At the r²SCAN level, an isolated Ba impurity in Mo-Ru compound MoRu$_{7}$ in P$\bar{6}$m2 (remark: it replaces Mo) shows a ΔH$_{sol}$ at saturation of 5.49 eV and a volume difference relative to the pure host of 10.3 Å³ per solute atom. At the AM05 level, VNi5 in F-43m shows a density of states within about 0.2 eV of the Fermi energy of 0.848 states/eV per atom. According to r²SCAN, AgAsTeO6 in P-31c (at 600 K) has a median v$_{g}$ of heat-carrying phonons along the direction of lowest κ of 1.5 km/s and a median lifetime of the phonons responsible for heat conduction along the hardest heat-flow direction of 2.9 ps. According to r²SCAN, the Ta-Mo-Co compound Ta$_{3}$MoCo$_{2}$ in Fmm2 has a R at λ = 450 nm of 56 %, a R at λ = 550 nm of 60 %, a R at λ = 633 nm of 60 % and a R at λ = 650 nm of 61 %. According to r²SCAN, terbium titanium silicide (Tb$_{2}$Ti$_{3}$Si$_{4}$) in P4$_{1}$2$_{1}$2 (remark: metallic, and in good metals electrons carry most of the heat) has a B/G of 1.41, a longitudinal wave velocity of 6.24 km/s, a transverse speed of sound of 3.76 km/s, a Debye velocity of 4.16 km/s, a Debye temperature T$_{D}$ of 473 K and a minimum lattice thermal conductivity κ$_{min}$ of 1.1 W/m·K. At the HSE06 + SOC level, mobile holes (h⁺) in Zn$_{3}$P$_{2}$S$_{8}$ in P$\bar{4}$n2 shows a maximum S²σ/τ at 600 K of 10 ×10¹⁰ W/(m K² s) and a maximum S²σ/τ at 900 K of 14 ×10¹⁰ W/(m K² s). At the HSE level, USn in P63/mmc shows a volume per atom of 30 Å³ per atom. At the PET-OMAD-S (machine-learned potential) level, the Hf-Ta-W compound HfTa$_{4}$W$_{5}$ in P4/mmm shows a volume per atom of 17 Å³ per atom.